Computed values

Co$_2$FeGa (P4/mmm, no. 123)
functional: r2SCAN
V$_{zz}$(Co): -1.97 ×10²¹ V/m²
η of the EFG at Co: 0.00
magnitude of the Co quadrupole coupling constant: 20.0 MHz
highest zero-field quadrupole resonance frequency of the Co nuclei: 4.29 MHz
V$_{zz}$(Fe): 1.79 ×10²¹ V/m²
η of the EFG at Fe: 0.00

SrUO$_2$(SeO$_3$)$_2$ (P$\bar{1}$, no. 2)
functional: r2SCAN
V$_{zz}$(Sr): -5.31 ×10²¹ V/m²
η of the EFG at Sr: 0.98
magnitude of the Sr quadrupole coupling constant: 39.2 MHz
highest zero-field quadrupole resonance frequency of the Sr nuclei: 5.99 MHz
V$_{zz}$(U): 86.5 ×10²¹ V/m²
η of the EFG at U: 0.23

GdMnGe$_2$O$_7$ (Cmme, no. 67)
functional: r2SCAN+U
V$_{zz}$(Gd): 17.9 ×10²¹ V/m²
η of the EFG at Gd: 0.58
magnitude of the Gd quadrupole coupling constant: 550 MHz
highest zero-field quadrupole resonance frequency of the Gd nuclei: 290 MHz
V$_{zz}$(Mn): 2.50 ×10²¹ V/m²
η of the EFG at Mn: 0.07

C$_5$H$_5$CuN$_3$O$_5$ (Pnma, no. 62)
functional: r2SCAN+rVV10
V$_{zz}$(Cu): -11.9 ×10²¹ V/m²
η of the EFG at Cu: 0.06
magnitude of the Cu quadrupole coupling constant: 63.5 MHz
highest zero-field quadrupole resonance frequency of the Cu nuclei: 31.8 MHz

Ba3ZnGa2 (Cmmm)
functional: r2SCAN
V$_{zz}$(Zn): 0.86 ×10²¹ V/m²
η of the EFG at Zn: 0.19
magnitude of the Zn quadrupole coupling constant: 2.54 MHz
highest zero-field quadrupole resonance frequency of the Zn nuclei: 0.756 MHz
V$_{zz}$(Ga): 0.70 ×10²¹ V/m²
η of the EFG at Ga: 0.52

Ag3Ni(PO4)2 (C2/m)
functional: r2SCAN+U
V$_{zz}$(Ni): -0.67 ×10²¹ V/m²
η of the EFG at Ni: 0.44
magnitude of the Ni quadrupole coupling constant: 2.63 MHz
highest zero-field quadrupole resonance frequency of the Ni nuclei: 1.36 MHz
V$_{zz}$(P): -0.52 ×10²¹ V/m²
η of the EFG at P: 0.85

Ca2LaNi3Pt6 (R-3m)
functional: r2SCAN
V$_{zz}$(Ca): -0.19 ×10²¹ V/m²
η of the EFG at Ca: 0.00
magnitude of the Ca quadrupole coupling constant: 0.187 MHz
highest zero-field quadrupole resonance frequency of the Ca nuclei: 0.040 MHz
V$_{zz}$(La): 9.57 ×10²¹ V/m²
η of the EFG at La: 0.00

Ho$_3$Cu$_4$Ge$_4$ (Immm, no. 71)
functional: r2SCAN
V$_{zz}$(Cu): -1.73 ×10²¹ V/m²
η of the EFG at Cu: 0.73
magnitude of the Cu quadrupole coupling constant: 9.21 MHz
highest zero-field quadrupole resonance frequency of the Cu nuclei: 4.99 MHz

SmAgAs$_2$ (P4/nmm, no. 129)
functional: r2SCAN
V$_{zz}$(Ag): 0.41 ×10²¹ V/m²
η of the EFG at Ag: 0.00

CsLuCoSe$_3$ (Cmcm, no. 63)
functional: r2SCAN+rVV10
V$_{zz}$(Cs): 6.66 ×10²¹ V/m²
η of the EFG at Cs: 0.56
magnitude of the Cs quadrupole coupling constant: 0.552 MHz
highest zero-field quadrupole resonance frequency of the Cs nuclei: 0.115 MHz
V$_{zz}$(Lu): 7.50 ×10²¹ V/m²
η of the EFG at Lu: 0.14

FrRb2PdF5 (P4/mbm)
functional: r2SCAN
V$_{zz}$(Fr): -15.8 ×10²¹ V/m²
η of the EFG at Fr: 0.00
V$_{zz}$(Rb): -4.72 ×10²¹ V/m²
η of the EFG at Rb: 0.59
magnitude of the Rb quadrupole coupling constant: 15.2 MHz
highest zero-field quadrupole resonance frequency of the Rb nuclei: 8.05 MHz

Ca$_4$BiNTe (Cmcm, no. 63)
functional: r2SCAN+rVV10
V$_{zz}$(Bi): -12.5 ×10²¹ V/m²
η of the EFG at Bi: 0.19
magnitude of the Bi quadrupole coupling constant: 127 MHz
highest zero-field quadrupole resonance frequency of the Bi nuclei: 21.1 MHz
V$_{zz}$(N): 1.34 ×10²¹ V/m²
η of the EFG at N: 0.04

Y$_5$Hf$_3$N$_8$ (R$\bar{3}$m, no. 166)
functional: r2SCAN
V$_{zz}$(Hf): 4.86 ×10²¹ V/m²
η of the EFG at Hf: 0.45
magnitude of the Hf quadrupole coupling constant: 396 MHz
highest zero-field quadrupole resonance frequency of the Hf nuclei: 83.2 MHz

Sr$_6$ZnGa (I4/mmm, no. 139)
functional: r2SCAN
V$_{zz}$(Zn): -1.45 ×10²¹ V/m²
η of the EFG at Zn: 0.00
magnitude of the Zn quadrupole coupling constant: 4.29 MHz
highest zero-field quadrupole resonance frequency of the Zn nuclei: 1.29 MHz
V$_{zz}$(Ga): 0.94 ×10²¹ V/m²
η of the EFG at Ga: 0.00

C$_{12}$H$_{14}$Cl$_4$N$_2$Pt (P$\bar{1}$, no. 2)
functional: r2SCAN+rVV10
V$_{zz}$(N): 1.88 ×10²¹ V/m²
η of the EFG at N: 0.50
magnitude of the N quadrupole coupling constant: 0.930 MHz
highest zero-field quadrupole resonance frequency of the N nuclei: 0.814 MHz

GaTaO$_4$ (C2/m, no. 12)
functional: r2SCAN
V$_{zz}$(Ga): 2.11 ×10²¹ V/m²
η of the EFG at Ga: 0.93
magnitude of the Ga quadrupole coupling constant: 8.74 MHz
highest zero-field quadrupole resonance frequency of the Ga nuclei: 4.96 MHz
V$_{zz}$(Ta): 7.16 ×10²¹ V/m²
η of the EFG at Ta: 0.93